Computed values

We ran r2SCAN+rVV10 on Ca2MgSn3Te6 (C2/m) and found that its upper limit of the phonon spectrum is 225 cm⁻¹, its highest longitudinal-optic mode frequency at the Brillouin zone centre is 225 cm⁻¹, its mean vibrational frequency is 99 cm⁻¹, its TD derived from the average phonon frequency is 191 K, its largest gap in the phonon spectrum is 0 cm⁻¹ and its phonon zero-point energy EZP is 18.5 meV atom⁻¹. When AgNb₂F₁₂ (P1̄) is calculated with r2SCAN+rVV10, the upper limit of the phonon spectrum is 750 cm⁻¹, the highest longitudinal-optic mode frequency at the Brillouin zone centre is 750 cm⁻¹, the mean vibrational frequency is 287 cm⁻¹, the TD derived from the average phonon frequency is 550 K, the largest gap in the phonon spectrum is 39 cm⁻¹ and the phonon zero-point energy EZP is 53.4 meV atom⁻¹. We ran r2SCAN on Cu₃AsS₄ (P4̄3m) and found that its upper limit of the phonon spectrum is 331 cm⁻¹, its mean vibrational frequency is 193 cm⁻¹, its TD derived from the average phonon frequency is 371 K, its largest gap in the phonon spectrum is 63 cm⁻¹, its phonon zero-point energy EZP is 35.9 meV atom⁻¹ and its cV(298 K) is 0.465 J/g·K. We ran r2SCAN on CaAuAs (P6₃/mmc) (remark: may be too low, without LO-TO splitting) and found that its upper limit of the phonon spectrum is 228 cm⁻¹. We ran r2SCAN+rVV10 on Sb₂Te₃ (P3̄m1) and found that its upper limit of the phonon spectrum is 176 cm⁻¹, its mean vibrational frequency is 90 cm⁻¹, its TD derived from the average phonon frequency is 172 K, its largest gap in the phonon spectrum is 0 cm⁻¹, its phonon zero-point energy EZP is 16.7 meV atom⁻¹ and its cV(298 K) is 0.196 J/g·K. In the lab, Sb2Te3 (R-3m) shows a Debye temperature of 162 K. When KAsF₆ (R3̄) is calculated with r2SCAN, the upper limit of the phonon spectrum is 734 cm⁻¹, the highest longitudinal-optic mode frequency at the Brillouin zone centre is 734 cm⁻¹, the mean vibrational frequency is 317 cm⁻¹, the TD derived from the average phonon frequency is 608 K, the largest gap in the phonon spectrum is 138 cm⁻¹ and the phonon zero-point energy EZP is 59.0 meV atom⁻¹. When MgGa₄O₇ (C2/c) is calculated with r2SCAN, the upper limit of the phonon spectrum is 824 cm⁻¹, the highest longitudinal-optic mode frequency at the Brillouin zone centre is 824 cm⁻¹, the mean vibrational frequency is 391 cm⁻¹, the TD derived from the average phonon frequency is 751 K, the largest gap in the phonon spectrum is 92 cm⁻¹ and the phonon zero-point energy EZP is 72.8 meV atom⁻¹. We ran r2SCAN on MgHgZn2S4 (I-42m) and found that its upper limit of the phonon spectrum is 400 cm⁻¹, its highest longitudinal-optic mode frequency at the Brillouin zone centre is 400 cm⁻¹, its mean vibrational frequency is 205 cm⁻¹, its TD derived from the average phonon frequency is 393 K, its largest gap in the phonon spectrum is 25 cm⁻¹ and its phonon zero-point energy EZP is 38.1 meV atom⁻¹. We ran r2SCAN+rVV10 on Sr₆Sb₂AsP (P2₁/c) and found that its upper limit of the phonon spectrum is 268 cm⁻¹, its highest longitudinal-optic mode frequency at the Brillouin zone centre is 268 cm⁻¹, its mean vibrational frequency is 114 cm⁻¹, its TD derived from the average phonon frequency is 219 K, its largest gap in the phonon spectrum is 29 cm⁻¹ and its phonon zero-point energy EZP is 21.2 meV atom⁻¹. We ran r2SCAN on Zn₂Sn₃O₈ (P6₃mc) and found that its upper limit of the phonon spectrum is 671 cm⁻¹, its mean vibrational frequency is 355 cm⁻¹, its TD derived from the average phonon frequency is 681 K, its largest gap in the phonon spectrum is 18 cm⁻¹, its phonon zero-point energy EZP is 66.0 meV atom⁻¹ and its cV(298 K) is 0.404 J/g·K. When MoSeS (P3̄m1) is calculated with r2SCAN+rVV10, the upper limit of the phonon spectrum is 446 cm⁻¹, the mean vibrational frequency is 248 cm⁻¹, the TD derived from the average phonon frequency is 476 K, the largest gap in the phonon spectrum is 41 cm⁻¹, the phonon zero-point energy EZP is 46.1 meV atom⁻¹ and the cV(298 K) is 0.317 J/g·K. We ran r2SCAN on SnRuSbO₆ (P4₂nm) and found that its upper limit of the phonon spectrum is 759 cm⁻¹, its mean vibrational frequency is 392 cm⁻¹, its TD derived from the average phonon frequency is 752 K, its largest gap in the phonon spectrum is 94 cm⁻¹, its phonon zero-point energy EZP is 72.9 meV atom⁻¹ and its cV(298 K) is 0.376 J/g·K.